Calculated properties

| Compound | Symmetry | Case | Method | Result |
|---|---|---|---|---|
| CdHgSeTe | Pm | - | WC | lowest zone-centre optic mode frequency (negative when imaginary) 23.11 cm^-1 |
| InAl3P3Sb | Pmm2 | -3% biaxial strain in the (001) plane | r²SCAN+rVV10 | volume per atom 23 Å3/atom |
| MnCoAlB2 | Amm2 | (010) surface, 10.1 Å thick film | r2SCAN | density of states within about 0.2 eV of the Fermi energy 0.569 states/eV per atom |
| La2Ir4GaSb3 | P-4m2 | - | r2SCAN | DOS at the Fermi level (SOC included) 0.56 per eV per atom |